{"formula": "Cu3NbSe2S2", "sg": "Cmm2", "xc": "r2SCAN", "elastic constant C44 [GPa]": 20.4, "elastic constant C55 [GPa]": 20.1, "elastic constant C66 [GPa]": 37.6}
{"formula": "Y2IrPdGa4", "sg": "Amm2", "xc": "r2SCAN", "compression modulus [GPa]": 110}
{"formula": "Ca4MgAl2Si3O14", "sg": "P1", "xc": "r2SCAN", "average volume per atom [Å^3/atom]": 12.6}
{"formula": "NaAlTi3O8", "sg": "Cm", "xc": "HSE06", "theoretical lowest direct bandgap [eV]": 4.44, "theoretical band gap including spin-orbit coupling [eV]": 4.27}
{"formula": "B-type aluminium metaphosphate", "case": "temperature: 300 K", "xc": "r2SCAN", "lattice thermal conductivity [W/m-K]": 3.3, "lattice thermal conductivity κ_pure of isotopically pure material [W/m-K]": 3.3, "phonon thermal conductivity κ_ph in grains of size 100 nm [W/m-K]": 2.5, "phonon thermal diffusivity [mm²/s]": 1.9, "isochoric volumetric heat capacity [MJ/(m³ K)]": 1.75, "heat-capacity-weighted anharmonic phonon linewidth as a percentage of frequency": 1.9}
{"formula": "Zr5Ti2N7", "sg": "R-3m", "xc": "SCAN+rVV10", "density of electronic states g(E) within roughly 0.4 eV on either side of the Fermi level [states/eV per atom]": 0.347}
{"formula": "CaAgAs", "sg": "Pnma", "xc": "r2SCAN", "averaged Ca self-IFC [N/m]": 75, "averaged Ag self-IFC [N/m]": 47, "averaged As self-IFC [N/m]": 97}
{"formula": "Zn3SbBr3", "sg": "Pm", "xc": "HSE06", "theoretical bandgap [eV]": 1.54}
{"formula": "C9H3Co2FO6", "sg": "C2/c", "xc": "r2SCAN+rVV10 shifted to the HSE06 gap", "real part of the refractive index at 589 nm with the electric field 13° off the a axis": 1.57, "refractive index at 589 nm for light polarized along b": 1.83, "principal refractive index at 589 nm (axis inclined 38° to c)": 1.87}
{"formula": "NiPdGe", "sg": "P4/nmm", "xc": "r2SCAN", "temperature coefficient of resistance (TCR) at 300 K [% per K]": 0.35, "77 K resistivity [μΩ-cm]": 2.1, "8 nm wire resistivity at 300 K along the best of three axes [μΩ-cm]": 48, "electronic mean free path λ at T = 300 K weighted by contribution to the current [nm]": 25, "Drude scattering time τ at 300 K [fs]": 35, "Wiedemann–Franz estimate of κ_e at T = 300 K [W/m-K]": 63}
{"formula": "LiAgBi2S4", "sg": "P2/m", "xc": "r2SCAN+SOC", "SOC-induced valence-band spin splitting [meV]": 0.00, "spin-splitting parameter α of the valence band [eV Å]": 0.00, "CB spin splitting [meV]": 0.00, "spin-splitting coefficient α for conduction electrons [eV Å]": 0.00}
{"formula": "BaCu5Si2", "sg": "Immm", "xc": "r2SCAN", "density of states at the Fermi level [per eV per atom]": 0.29}